Q: What does r²SCAN give for HfCr2Tl3Se6 (C2/m)?
A: The μ_0M is 0.27 T and the degree of spin polarisation at the Fermi energy is 72 %.

Task: estimate the r²SCAN result for DyYO2(CN2) (P3m1).
Answer: E_f -2.42 eV/atom

Task: estimate the r²SCAN result for BaSi4O9 (P-6c2).
Answer: cell volume per atom 12.3 A^3/atom

Q: What does r²SCAN+rVV10 give for Rb4ZnSb2 (R-3m)?
A: The energy above hull (E_hull) is 8 meV/atom, the atomization energy per atom is 2.05 eV/atom, the ρ_calc is 3.33 g/cm³ and the ΔE_f with SOC is -0.537 eV/atom.

Q: What does r²SCAN give for RuTlF6 (R-3m)?
A: The NN Ru–F separation is 1.87 angstrom and the NN Tl–F separation is 2.93 angstrom.

Task: estimate the r²SCAN result for Lu2O3 (Pbcn).
Answer: E_f -3.80 eV/atom
When Lu2O3 (Ia-3) is measured, the formation enthalpy is -1878.2 kJ/mol (298.15 K).

Task: estimate the r²SCAN and HSE06 result for InNiLa3S7 (P6_3).
Answer: maximum TSM electromechanical coupling k² 5.7 %, highest transverse thin-film piezoelectric coefficient e_31,f 0.59 C/m² and maximum piezoelectric energy-harvesting figure of merit (FOM) 2.1 GPa

Q: What does r²SCAN+U+rVV10 give for FeS2O8 (C2/m)?
A: The main component V_zz of the EFG tensor at Fe is 2.38 ×10²¹ V/m², the Fe-site field-gradient asymmetry parameter is 0.21, the main component V_zz of the EFG tensor at S is -2.36 ×10²¹ V/m², the S-site field-gradient asymmetry parameter is 0.31, the size of the S NMR quadrupolar coupling C_Q is 3.95 MHz and the frequency of the uppermost S NQR line is 2.01 MHz.